Calculated properties

GGA-PBEsol run on (010)-oriented V3W3Mo2 surface (Immm, no. 71), 6.5 Å thick layer finished: surface energy = 3.37 J/m²
r²SCAN run on (20-25)-oriented Mg2RhCu3 surface (R-3m, no. 166) finished: surface energy = 1.52 J/m²